Computed values

Crystal; Symmetry; Theory; Result
HgGe2Br4; Cm; r²SCAN+rVV10; "energy above hull 107 meV/atom; cohesive energy 2.51 eV/atom; density 4.96 g/cm³; formation energy with spin-orbit coupling -0.388 eV/atom"
HgCd2Cl6; C2/m; r²SCAN+rVV10; "energy above hull 11 meV/atom; cohesive energy 2.48 eV/atom; density 4.73 g/cm³; formation energy with spin-orbit coupling -1.217 eV/atom"
MgTi5O10; P21/m; r²SCAN+U; "energy above hull 0.0 meV/atom; density 3.80 g/cm³"
C18H17N3; P-1; r²SCAN+rVV10; "energy above hull 211 meV/atom; cohesive energy 5.05 eV/atom; density 1.29 g/cm³"
In(TeO3)F; P21/c; r²SCAN+rVV10; "energy above hull 0.0 meV/atom; cohesive energy 4.20 eV/atom; density 5.99 g/cm³; formation energy with spin-orbit coupling -1.758 eV/atom"
K4AgMg3F12; Im-3m; DFT (r2SCAN); "energy above hull 35 meV/atom; cohesive energy 4.26 eV/atom; density 3.45 g/cm³"
Rb2U2S5; Cmce; r²SCAN+rVV10; "energy above hull 0.0 meV/atom; cohesive energy 4.98 eV/atom; density 5.75 g/cm³; formation energy with spin-orbit coupling -1.752 eV/atom"
KBa2ReN4; P21; DFT (r2SCAN); "energy above hull 0.0 meV/atom; cohesive energy 4.86 eV/atom; density 5.78 g/cm³; formation energy with spin-orbit coupling -0.898 eV/atom"
Ba(O2)3; C2/c; DFT (r2SCAN); "energy above hull 99 meV/atom; cohesive energy 3.54 eV/atom; density 3.10 g/cm³"
Ba3MgRhO6; R-3c; DFT (r2SCAN); "energy above hull 0.0 meV/atom; cohesive energy 5.19 eV/atom; density 6.28 g/cm³"
EuO(NO3); Aem2; r²SCAN+rVV10; "energy above hull 0.0 meV/atom; cohesive energy 4.70 eV/atom; density 5.13 g/cm³"
Rb3V3O8; P-3m1; r²SCAN+U; "energy above hull 0.0 meV/atom; density 4.04 g/cm³"
Cs2PCl7; Fm-3m; r²SCAN+rVV10; "energy above hull 31 meV/atom; cohesive energy 2.84 eV/atom; density 3.20 g/cm³"
CsRbGa2I8; R-3; r²SCAN+rVV10; "energy above hull 16 meV/atom; cohesive energy 2.61 eV/atom; density 4.20 g/cm³; formation energy with spin-orbit coupling -0.992 eV/atom"
ordered Rb0.5K0.5FeCl4; C2/m; r²SCAN+U+rVV10; "energy above hull 28 meV/atom; density 2.34 g/cm³"
FrVI3; P63/mmc; r²SCAN+U+rVV10; "energy above hull 0.0 meV/atom; density 5.55 g/cm³; formation energy with spin-orbit coupling -1.181 eV/atom"